First-principles data

r2SCAN+rVV10 run on aluminum telluride (Al2Te5) (Cmc21) finished: energy above hull = 0.0 meV/atom, cohesive energy = 3.24 eV/atom, density = 4.99 g/cm³, formation energy with spin-orbit coupling = -0.373 eV/atom
HSE06+D3 run on Bi2O8Se2 (P-1) finished: formation energy = -0.9 eV per atom
GGA-PBEsol run on ordered Ba0.8Ca0.2Te (I4/mmm), +2.4% biaxial strain in the (110) plane finished: volume = 42 Å³ per atom
r2SCAN+rVV10 with HSE06 band edges run on MgAg2SiTe4 (I-42m), magnesium on the silver site, in the growth that favours it most finished: formation energy with Fermi level in mid gap = 0.62 eV
r2SCAN+rVV10 run on CdAg2SiSe4 (I-42m) finished: shear modulus = 13 GPa, Young's modulus = 36 GPa
r²SCAN run on samarium silver oxide (SmAgO2) (R-3m) (remark: 4f moments left out) finished: magnetic moment = 0.0 μB per atom
r2SCAN+rVV10, for the best-conducting or the mean polarisation run on tantalum nitride (Ta4N5) (I4/m) finished: photon energy at which transitions between bands give an ε2 of 1 for the best-conducting or the mean polarisation = 0.82 eV, energy of the lowest plasmon for the best-conducting or the mean polarisation = 3.04 eV
r2SCAN+rVV10 shifted to the HSE06 gap run on SrYCuTeS2 (Cmcm) finished: refractive index at 589 nm (along a) = 2.73, refractive index at 589 nm (along b) = 2.65, refractive index at 589 nm (along c) = 2.79
GGA-PBEsol run on HgGa2S2Se2 (C2), at 1 GPa finished: computed band gap = 1.2 eV
r²SCAN run on titanium aluminum antimonide (Ti8AlSb2) (C2/m) finished: states at the Fermi level per eV per atom of its element (Ti 3d) = 0.63, states at the Fermi level per eV per atom of its element (Al 3p) = 0.11, states at the Fermi level per eV per atom of its element (Sb 5s) = 0.011, states at the Fermi level per eV per atom of its element (Sb 5p) = 0.10
r²SCAN run on FeSi4As4 (P1) finished: nearest neighbours (Fe–Si) = 2.24 Å, nearest neighbours (Si–As) = 2.32 Å
r²SCAN run on Sc8Ge3BiTe4 (R-3m) finished: shear modulus = 44.8 GPa, Young's modulus = 111 GPa, Poisson ratio = 0.24, density = 5.57 g/cm³, hydrostatic bulk modulus = 70.2 GPa, universal anisotropy index = 0.39
r²SCAN run on Sc-Mg-Rh compound Sc2MgRh (Immm) finished: states at the Fermi level = 0.50 per eV per atom
LDA run on vanadium platinum boride (V2Pt6B) (Fm-3m) (remark: doubtful: it includes the strain energy of another functional's geometry) finished: formation energy = -0.3 eV per atom
r2SCAN with spin–orbit coupling run on C5H5N5O (P21/c) finished: valence spin splitting = 0.00 meV, valence spin splitting coefficient α = 0.00 eV Å, conduction spin splitting = 0.00 meV, conduction spin splitting coefficient α = 0.00 eV Å
r2SCAN with HSE06 band edges run on wurtzite-stannite CdCu2GeS4, indium at the cadmium position finished: transition level above valence band (+1/0) = 1.57 eV, transition level below conduction band (+1/0) = 0.10 eV